Computed values

At the HSE06 level, La4Sc2O (I4/mmm, #139) shows a volume of the conventional unit cell (Z = 2) of 439.9 Å³ and a volume per atom of 31.42 Å³.

According to r²SCAN+rVV10, GaP3N6 (P1, #1) has a volume of the conventional unit cell (Z = 4) of 429.6 Å³.

According to PBEsol, rock-salt potassium chloride (Fm-3m, #225) has a volume of the conventional unit cell (8 atoms) of 243.3 Å³.

According to PBEsol, MnCdSb2S2 (Pm) (remark: doubtful) has a volume of the conventional unit cell (Z = 1) of 129.6 Å³.